* NiCo₃Si₈ (Pm3̄m, No. 221), Ga as a dilute alloying solute: r2SCAN (remark: it replaces Si) ΔH_soln (at solute saturation) 0.46 eV, volume change 3.3 Å³ per solute atom, vacancy–solute binding energy at the most strongly binding neighbor site 0.40 eV
* ZrNiBa₂S₅ (Cmc2₁, No. 36): r²SCAN+rVV10 rms displacement of Ba along the a axis at 298 K 0.087 Å, root mean square displacement (RMSD) of Ba along the crystallographic b axis at 298 K 0.113 Å, root mean square atomic displacement (Ba, ∥ c, 298 K) 0.115 Å, rms displacement of Ni along the a axis at 298 K 0.099 Å, root mean square displacement (RMSD) of Ni along the crystallographic b axis at 298 K 0.110 Å, root mean square atomic displacement (Ni, ∥ c, 298 K) 0.132 Å
* ordered Mg₀.₂₅Hg₀.₂₅Zn₀.₅Te₀.₅Se₀.₅ (C2, No. 5): HSE06 V/N 28.3 A^3/atom
* Ga₃CuCa₂ (Pmm2, No. 25): r2SCAN V/N 21.0 A^3/atom
* YRhGe (Pnma), (001) surface, ending in Y over Ge: r2SCAN work function 2.69 eV
* CoZrGe (Pnma, No. 62): r2SCAN maximum local magnetic moment 1.18 μB, μ0M 0.00 T, magnitude of the spin polarisation of the Fermi-level density of states 0.00 %, magnetic energy difference ΔE = E_other − EFM (lowest-energy other order) -10 meV per magnetic atom
* TaW₃ (R3̄m, No. 166), lattice parameters set to W₃Fe values: HISS density of states within about 0.4 eV of the Fermi energy 0.283 states/eV per atom
* Nb₅SrO₈ (P4/m, No. 83): r2SCAN (remark: metallic, and in good metals electrons carry most of the heat) ratio of bulk to shear moduli (K/G) 2.25, P-wave velocity VP 6.85 km s⁻¹, transverse speed of sound 3.62 km s⁻¹, average elastic wave velocity vm 4.04 km s⁻¹, Debye temperature θD 517 K, minimum phonon thermal conductivity 1.4 W/(m K)
* FeMgB₄ (Pbam, No. 55): r2SCAN C44 144 GPa, C55 141 GPa, C66 225 GPa
* Ca5Cu2Cd (I4/mcm): r2SCAN C11 46.9 GPa, C12 25.1 GPa, C13 22.7 GPa, C33 43.0 GPa, C44 17.2 GPa, C66 18.2 GPa
* CeTeCl (Pnma, No. 62): r²SCAN+rVV10 net spin moment 0.00 μB per atom
* Al₃CoIr₂ (P4/mmm, No. 123), neutral antisite Co on the Ir sublattice (Co_Ir), 24-atom supercell: BLYP density of states within about 0.4 eV of the Fermi energy 0.320 states/eV per atom, spin polarization near EF 9.39 %, total spin moment ms of the cell 1.212 μB, maximum site-projected spin moment 0.346 μB